Calculated properties

Hf6WO6N6 in R-3; r2SCAN meta-GGA; unit cell volume (hexagonal axes, 57 atoms): 662.3 Å³
rock-salt gallium nitride in Fm-3m; r2SCAN meta-GGA; unit cell volume (Z = 4): 74.99 Å³